r2SCAN+rVV10 predicts that the hexagonal WSe₂(0001)/rhombohedral ScCl₃(0001) interface has a work of separation (WoS) of 0.23 J/m2, a minimum interfacial distance of 3.57 Å and an interface dipole potential of 0.05 eV.